CdAlSbTe (R3m) by ensemble Monte Carlo (on r²SCAN's valleys corrected by HSE06) => fall of the electrons' velocity between the field of its maximum and twice that field 23 %, maximum drift velocity of electrons 1.30 10⁷ cm/s, field at which electrons reach 90% of their maximum velocity 6.4 kV/cm, electron mobility along the field by Monte Carlo 2200 cm²/(V s), field at the electrons' peak velocity 8.8 kV/cm, mean energy of electrons at 100 kV/cm 0.543 eV
triclinic SiAsS (P1̄, #2) by ensemble Monte Carlo (on r²SCAN's valleys corrected by HSE06) (remark: with couplings borrowed from higher states) => fall of the electrons' velocity between the field of its maximum and twice that field 9 %, maximum drift velocity of electrons 0.80 10⁷ cm/s, field at which electrons reach 90% of their maximum velocity 150 kV/cm, electron mobility along the field by Monte Carlo 110 cm²/(V s), mean energy of electrons at 100 kV/cm 0.064 eV, mean velocity of electrons over their first 50 nm at 100 kV/cm 0.60 10⁷ cm/s